We ran r²SCAN on Ca4Ge3Si2O14 (space group P321) and found that its net magnetic moment is 0.00 μB per formula unit.

We ran GGA-PBEsol on Fe6PtAu (space group P4/mmm) (remark: another spin order may be lower) and found that its magnetic moment per formula unit is 16.15 μB.